K2IrF6 (P-3m1) was studied in DFT (PBEsol), where its near-Fermi-level density of states (DOS, window half-width ≈ 0.2 eV) equals 0.804 states/eV per atom, its degree of spin polarisation around E_F equals -97.45 % and its largest atomic spin magnetic moment equals 0.690 Bohr magnetons.

CuBa2LiAs2 (P-6m2) was studied in r2SCAN+rVV10, where its energy offset between the first and second valence bands equals 0.00 eV.

Within r2SCAN+rVV10, PdTa2Se2S4 (C2/m) (calculated at 300 K) is found to have a phonon frequency below which 50% of the heat is carried of 47 cm^-1 and a phonon frequency below which 90% of the heat is carried of 124 cm^-1.

Y2Ag2MgGa2 (C2/m) was studied in PET-MAD-S 1.6 (machine-learned potential), where its heat of formation equals -0.46 eV/atom.

MnPbTl2Cl8 (P2/m) was studied in r2SCAN+U+rVV10, where its atomic volume equals 28.1 A^3/atom.

SnCdTl2Te4 (I-42m) (calculated at 300 K) was studied in r2SCAN+rVV10, where its phonon frequency below which 50% of the heat is carried equals 22 cm^-1 and its phonon frequency below which 90% of the heat is carried equals 82 cm^-1.

Within r2SCAN with HSE06 band edges, the Pd interstitial (Pd_{i}) in B-Ta2O5 (C2/c) (remark: further charges may be stable) is found to have a zero-phonon line for electron capture in charge state +3 of 2.54 eV, a Franck–Condon relaxation energy on electron trapping by the +3 charge state of 1.08 eV, an average phonon energy for electron capture in charge state +3 of 55 meV, a lower bound on the Huang–Rhys factor S for electron capture in charge state +3 of 19.7, a classical energy barrier to non-radiative electron capture by the defect in charge state +3 of 0.50 eV and a peak photon energy emitted if electron capture by the +3 charge state is radiative of 1.46 eV.

Within r2SCAN+rVV10, C10H12O14Y2 (P-1) is found to have an Y-site V_zz of -3.95 ×10²¹ V/m² and an asymmetry parameter of the electric field gradient at Y of 0.71.

Within r2SCAN meta-GGA, Ga3N2As (P3m1) (biaxially strained by +1% in the (10-10) plane) is found to have a lattice constant c of 17.33 Å, a mass per unit volume of 5.814 g cm⁻³, a mean nearest-neighbour distance of 2.055 Å, a d_min(As–first shell) of 2.306 Å, a longest As–X distance (X = first-shell neighbor) of 2.497 Å and a strain component in the direction normal to (10-10) of -0.684 %.

Within rev-vdW-DF2, GeSiO4(001) (P21/c) (film thickness 9.4 Å) is found to have a surface ionisation energy of 7.35 eV.

Ti2HfMg3N6 (C2/m) was studied in r2SCAN meta-GGA, where its DOS effective mass m_d* of the conduction band equals 0.89 m_e, its effective density of states in the conduction band at 300 K equals 2.1e+19 cm^-3, its ΔE to next CB equals 0.87 eV, its hole effective mass equals 0.57 m_e, its effective hole mass for density of states calculations equals 1.1 m_e and its VB effective density of states at 300 K equals 2.8e+19 cm^-3.

Within r2SCAN+rVV10, AgAu2AlTe4 (I-42m) is found to have an average QTAIM charge of Ag of 0.12 e, an average QTAIM charge of Au of -0.24 e, an average QTAIM charge of Al of 1.93 e and an average QTAIM charge of Te of -0.39 e.

the junction between Al0.375In0.625P and InP, coherently strained to (001)-oriented InP was studied in HSE06 + spin-orbit coupling, where its band offset CBM(InP) − CBM(In0.625Al0.375P) equals -0.499 eV, its band offset VBM(In0.625Al0.375P) − VBM(InP) equals -0.054 eV, its calculated band gap of Al0.375In0.625P equals 1.937 eV and its calculated band gap of InP equals 1.384 eV.

Within PET-OMAD-S+D3(BJ) (machine-learned potential), GaCu2BS4 (I-4) (under uniaxial strain of +4.5% in the [100] direction, other dimensions fixed) (remark: without LO-TO splitting) is found to have a highest Γ-point phonon frequency of 599 cm^-1.

Pd3Sr2 (P63/mmc) was studied in r2SCAN meta-GGA, where its magnetic moment per atom equals 0.00 μB per atom.

CuAgGeS3 (Cm) (-2.25% biaxial strain in the (001) plane) was studied in HSE06 hybrid DFT, where its calculated minimum direct band gap equals 0.793 eV.

Within r2SCAN meta-GGA, Fe14Y2B (P42/mnm) is found to have a nearest-neighbour Fe–B distance of 2.07 Å, a closest Fe–Fe contact distance of 2.37 Å, a nearest-neighbour Y–B distance of 2.88 Å and a nearest-neighbour Y–Fe distance of 3.01 Å.

Within r2SCAN+U shifted to the HSE06 gap, MnBiO4 (I41/a) is found to have a calculated onset–gap separation (E_onset − E_gap) of 0.07 eV, an absorption threshold for vertical transitions at α = 10 μm⁻¹ of 2.28 eV, an optical absorption coefficient for vertical transitions at a wavelength of 589 nm of 0.00 per μm and an ideal PCE at 0.5 μm absorber thickness (direct transitions only) of 17.8 %.

Within r2SCAN meta-GGA, TmKS2 (R-3m) is found to have an electron effective mass in the ab plane of 0.49 m_e and an effective mass of electrons along the crystallographic c axis of 0.73 m_e.

Within DFT (PBEsol), FeCoV (P4/nmm) is found to have a heat of formation of -0.10 eV/atom.

Within r2SCAN+U+rVV10, CoO2 (C2/m) is found to have an average cobalt spin moment with its induced spin polarisation included of 1 Bohr magnetons.

Within DFT (PBEsol), the (010) surface of Y6Rh5Pd (Cmmm) (21.5 Å film) is found to have a near-Fermi-level density of states (DOS, window half-width ≈ 0.2 eV) of 0.555 states/eV per atom.

Within r2SCAN+rVV10, a Sb(0001)/MoN(11-20) junction is found to have a W_sep of 1.44 J m⁻², a shortest distance across the interface of 2.76 Å and a contact potential across the interface of 0.0711 eV.

Within r2SCAN+rVV10, a-Hf–La–Si–O (20 at.% Hf, 7.3 at.% La, 7.3 at.% Si and 65.5 at.% O) (remark: a learned potential made the glass) is found to have a dielectric constant (electronic part) of 3.94 and an ε_static of 17.9.